Simulation summary

crystal  functional  remark  result
film of low-pressure Mg<sub>3</sub>BN<sub>3</sub> (10-10) on orthorhombic MoO<sub>3</sub> (100)  r2SCAN+rVV10  -  ideal work of separation (W<sub>sep</sub>) 0.740 J/m2; closest atomic contact across the interface 2.04 Å; interfacial dipole -2.37 eV
film of cubic SiGe (110) on cubic Ge (100), fit 3  r2SCAN+rVV10  -  ideal work of separation (W<sub>sep</sub>) 1.92 J/m2; closest atomic contact across the interface 2.40 Å; interfacial dipole 0.113 eV
film of tetragonal Ba<sub>2</sub>Nb<sub>5</sub>O<sub>9</sub> (001) on orthorhombic Sr<sub>2</sub>Ge (001)  r2SCAN+rVV10  this method failed a lab check: work of separation  ideal work of separation (W<sub>sep</sub>) 1.96 J/m2
film of cubic RbCl (100) on tetragonal SnO<sub>2</sub> (110)  r2SCAN+rVV10  -  ideal work of separation (W<sub>sep</sub>) 0.446 J/m2; closest atomic contact across the interface 2.95 Å; interfacial dipole -0.909 eV
film of TaN (10-10) (P-6m2) on TiO<sub>2</sub> (100) (P4<sub>2</sub>/mnm)  r2SCAN+rVV10  this method failed a lab check: work of separation  ideal work of separation (W<sub>sep</sub>) 1.54 J/m2
Pnma LaInO3(110) on Pnnm FeP2(001)  r2SCAN+rVV10  -  ideal work of separation (W<sub>sep</sub>) 2.04 J/m2; closest atomic contact across the interface 1.65 Å; interfacial dipole -0.983 eV
film of hexagonal TaS<sub>2</sub> (0001) on hexagonal CdS (10-10)  r2SCAN+rVV10  this method failed a lab check: work of separation  ideal work of separation (W<sub>sep</sub>) 0.303 J/m2
film of orthorhombic RuP<sub>2</sub> (010) on cubic LaAlO<sub>3</sub> (110)  r2SCAN+rVV10  -  ideal work of separation (W<sub>sep</sub>) 1.54 J/m2; closest atomic contact across the interface 2.24 Å; interfacial dipole 0.569 eV
film of tetragonal Sr<sub>2</sub>TiO<sub>4</sub> (001) on cubic PtP<sub>2</sub> (100)  r2SCAN+rVV10  -  ideal work of separation (W<sub>sep</sub>) 1.20 J/m2; closest atomic contact across the interface 1.63 Å; interfacial dipole -4.22 eV
film of tetragonal PdS (101) on cubic CdTe (110)  r2SCAN+rVV10  -  ideal work of separation (W<sub>sep</sub>) 1.05 J/m2; closest atomic contact across the interface 2.53 Å; interfacial dipole 0.35 eV
film of orthorhombic FeAl<sub>6</sub> (100) on orthorhombic LiB<sub>3</sub>O<sub>5</sub> (100)  r2SCAN+rVV10  this method failed a lab check: work of separation  ideal work of separation (W<sub>sep</sub>) 0.732 J/m2
F-43m ZnS(110) on P42/mnm MgF2(110)  r2SCAN+rVV10  -  ideal work of separation (W<sub>sep</sub>) 0.292 J/m2; closest atomic contact across the interface 2.15 Å; interfacial dipole -0.0356 eV
film of bct In (001) on tetragonal MoB (001)  r2SCAN+rVV10  -  ideal work of separation (W<sub>sep</sub>) 1.95 J/m2; closest atomic contact across the interface 2.38 Å; work function difference (In minus MoB) -0.59 eV
film of rhombohedral LaAlO<sub>3</sub> (10-14) on tetragonal CuGaSe<sub>2</sub> (110)  r2SCAN+rVV10  -  ideal work of separation (W<sub>sep</sub>) 1.34 J/m2; closest atomic contact across the interface 1.87 Å; interfacial dipole -1.56 eV
film of cubic Si (100) on tetragonal AlInP<sub>2</sub> (100) [zincblende (110)]  r2SCAN+rVV10  -  ideal work of separation (W<sub>sep</sub>) 1.88 J/m2; closest atomic contact across the interface 2.21 Å; interfacial dipole 0.13 eV
film of monoclinic BiSe<sub>2</sub> (100) on tetragonal CuInSe<sub>2</sub> (110)  r2SCAN+rVV10  -  ideal work of separation (W<sub>sep</sub>) 0.68 J/m2; closest atomic contact across the interface 2.42 Å; interfacial dipole -0.59 eV
film of tetragonal Nb<sub>5</sub>Si<sub>3</sub> (100) on cubic HfN (100)  r2SCAN+rVV10  -  ideal work of separation (W<sub>sep</sub>) 2.74 J/m2; closest atomic contact across the interface 2.25 Å; work function difference (Nb<sub>5</sub>Si<sub>3</sub> minus HfN) 1.77 eV
film of orthorhombic ZnSb (001) on orthorhombic Bi<sub>2</sub>O<sub>2</sub>S (110)  r2SCAN+rVV10  -  ideal work of separation (W<sub>sep</sub>) 0.528 J/m2; closest atomic contact across the interface 1.95 Å; interfacial dipole 1.39 eV
film of trigonal Ti<sub>3</sub>O (10-10) on cubic ZnS (110)  r2SCAN+rVV10  this method failed a lab check: work of separation  ideal work of separation (W<sub>sep</sub>) 2.29 J/m2
film of rutile-type IrO<sub>2</sub> (110) on tetragonal GeO<sub>2</sub> (100)  r2SCAN+rVV10  this method failed a lab check: work of separation  ideal work of separation (W<sub>sep</sub>) 1.11 J/m2
film of orthorhombic FeAl<sub>3</sub>Si<sub>2</sub> (001) on hexagonal InN (11-20)  r2SCAN+rVV10  this method failed a lab check: work of separation  ideal work of separation (W<sub>sep</sub>) 3.07 J/m2
film of 3C-Ag (111) on tetragonal TeO<sub>2</sub> (101)  r2SCAN+rVV10  this method failed a lab check: work of separation  ideal work of separation (W<sub>sep</sub>) 0.61 J/m2
film of cubic CdSe (110) on cubic PbS (110), fit 3  r2SCAN+rVV10  -  ideal work of separation (W<sub>sep</sub>) 0.845 J/m2; closest atomic contact across the interface 2.55 Å; interfacial dipole 0.787 eV
film of cubic Ca (110) on orthorhombic Bi<sub>2</sub>SiO<sub>5</sub> (110)  r2SCAN+rVV10  this method failed a lab check: work of separation  ideal work of separation (W<sub>sep</sub>) 3.61 J/m2